{"compound": "Mg3HfTi2Ag6", "space_group": "Cmmm", "system": "uniaxial [100] strain of +2%, laterally clamped", "method": "PBEsol+DMFT", "electronic heat capacity coefficient [mJ/(mol K²)]": 42.46}